DFT results

Compound	Symmetry	Method	Result
LiPO2	P21/m	rev-vdW-DF2	unit cell volume (8 atoms) 93.28 Å³
PaOs	Cmcm	DFT (r2SCAN)	unit cell volume 168.6 Å³; number of formula units Z 4
Zn$_{3}$BeS$_{4}$	I$\bar{4}$2m	B3LYP	cell volume 304.8 Å³; number of formula units Z 2
Be$_{2}$Zn$_{4}$TeSe$_{5}$	Cm	DFT (r2SCAN)	volume of the conventional unit cell (24 atoms) 524.7 Å³